Computed values

tetragonal ordered CoS$_{0.5}$Te$_{0.5}$ (P-4m2) / SCAN (remark: doubtful: the cell isn't fully relaxed) / unit-cell volume: 68.81 Å³ / number of atoms in the cell: 4
L10 NiPt (P4/mmm) / LDA (remark: doubtful) / volume of the unit cell (Z = 1): 24.80 Å³
orthorhombic lithium peroxide (Li$_2$O$_2$) (Immm) / r2SCAN / conventional cell volume (8 atoms): 67.44 Å³
Ni3Li (Pm-3m) / r2SCAN / conventional cell volume (Z = 1): 42.24 Å³
InGa3P2As2 (P3m1) / r2SCAN / unit cell volume: 182.8 Å³ / number of formula units Z: 1 / volume per atom: 22.85 Å³
monoclinic Zn$_3$N$_2$O$_8$ (P2$_1$/c) / MACE-MPA-0 (machine-learned potential) / unit cell volume: 271.8 Å³ / number of atoms in the cell: 26
CaHg2O3 (C2) / r2SCAN / conventional cell volume: 2652 Å³ / number of formula units Z: 26
tetragonal Zn$_2$PdY$_3$ (P4/mmm) / r2SCAN / cell volume: 133.0 Å³ / number of atoms in the cell: 6
cubic CrK$_3$O$_3$ (I-43m) / PBE+U / unit cell volume (56 atoms): 1260 Å³
trigonal CuYS$_2$ (P3m1) / SevenNet-l3i5+D3(BJ) (machine-learned potential) / unit cell volume: 78.57 Å³ / number of atoms in the cell: 4 / volume per atom: 19.64 Å³
tetragonal RbBrF (I4/mmm) / HSE06 / cell volume V: 331.4 Å³ / number of formula units Z: 4 / volume per atom: 27.61 Å³
orthorhombic ordered Sn$_{0.625}$Si$_{0.375}$ (Amm2) / HSE06 / unit cell volume (16 atoms): 462.0 Å³
tetragonal InRh$_4$TiMg$_2$ (P4/mmm) / LAK / cell volume V: 125.4 Å³ / number of atoms in the cell: 8
hexagonal CuCaP (P6$_3$/mmc) / LDA / unit cell volume: 103.1 Å³ / number of formula units Z: 2
monoclinic Sc$_6$GeSe$_2$S$_3$ (C2/m) / r2SCAN / cell volume: 459.1 Å³ / number of formula units Z: 2 / volume per atom: 19.13 Å³
monoclinic MgBAsO$_5$ (P2$_1$/c) / r2SCAN / cell volume (32 atoms): 280.3 Å³